Computed values

r²SCAN+rVV10 predicts that Ag₂CuPdBr₆ (P1) has a unit cell volume of 257.4 Å³ and a number of atoms in the cell of 10.
r²SCAN+D4 predicts that C5H10N2S2 (C2/c) has a unit cell volume of 677.2 Å³ and a number of formula units Z of 4.
PBEsol gives SrBi₂SnO₆ (R3) a unit cell volume (hexagonal axes) of 464.4 Å³ and a number of atoms in the cell of 30.
r2SCAN predicts that CoNi3Cu2 (P-3m1) has a unit cell volume (12 atoms) of 130.7 Å³ and a volume per atom of 10.89 Å³.
r2SCAN predicts that MoPdNi₂Ge₂ (P4mm) has a unit cell volume of 81.25 Å³ and a number of formula units Z of 1.
r²SCAN+D3(BJ) predicts that AgF2H (P63/mmc) has a unit cell volume (Z = 2) of 110.1 Å³.
r²SCAN+D4+SOC predicts that CsCaBr₃ (P4/mbm) has a unit cell volume of 365.5 Å³ and a number of atoms in the cell of 10.
LDA predicts that AuAgIn (R3m) has a unit cell volume (hexagonal axes, 9 atoms) of 163.3 Å³.